First-principles data

* Li3RbS2 (C2/m, monoclinic): GGA-PBEsol unit cell volume 482.3 Å³, number of formula units Z 4
* ordered Lu2Se2.5S0.5 (P-1, triclinic): GGA-PBEsol unit cell volume (10 atoms) 252.8 Å³
* Be3Pd2Y (Pmmm, orthorhombic): GGA-PBEsol unit cell volume (Z = 1) 80.94 Å³
* Nb2Ru5Ta2 (Immm, orthorhombic): HSE unit cell volume 276.7 Å³, number of formula units Z 2, volume per atom 15.37 Å³
* Cs4GeTe4 (P-43n, cubic): r²SCAN+rVV10 unit cell volume (72 atoms) 3475 Å³
* Cu2MgO4 (I41/a, tetragonal): MACE-MPA-0 (machine-learned potential) unit cell volume 281.8 Å³, number of atoms in the cell 28
* Co3Cu3Sn2 (Pmmm): PET-OMat-S (machine-learned potential) unit cell volume 108.3 Å³, number of atoms in the cell 8
* HfN2U (R-3m, rhombohedral): r²SCAN unit cell volume (hexagonal axes) 157.0 Å³, number of atoms in the cell 12